{"compound": "Sr2CePaN4 (strontium cerium protactinium nitride)", "space_group": "P2/m", "method": "r²SCAN", "site-projected magnetic moment of Ce [μ_B]": 0.65}
{"compound": "W-Mn-Fe compound WMnFe4", "space_group": "F-43m", "method": "r²SCAN", "site-projected magnetic moment of W [μ_B]": -0.84, "site-projected magnetic moment of Mn [μ_B]": 3.58, "site-projected magnetic moment of Fe [μ_B]": 2.51}
{"compound": "alpha-K2AgF4", "method": "r²SCAN", "site-projected magnetic moment of Ag [μ_B]": 0.57}
{"compound": "Cs2NpO2(SO4)2", "space_group": "P21/c", "method": "r²SCAN", "site-projected magnetic moment of Np [μ_B]": 0.80}
{"compound": "La2Ta2O5Se2", "space_group": "I4/mmm", "method": "r²SCAN", "site-projected magnetic moment of Ta [μ_B]": 0.19}
{"compound": "Ba-Ca-La-Ru compound BaCa2LaRu", "space_group": "P4/mmm", "method": "r²SCAN", "site-projected magnetic moment of Ba [μ_B]": 0.19, "site-projected magnetic moment of Ru [μ_B]": 0.19}
{"compound": "RbPuH2Cl8", "space_group": "P-1", "method": "r2SCAN+rVV10", "site-projected magnetic moment of Pu [μ_B]": 3.15}
{"compound": "alpha-VO(TeO3)", "method": "r2SCAN+U", "site-projected magnetic moment of V [μ_B]": 0.76}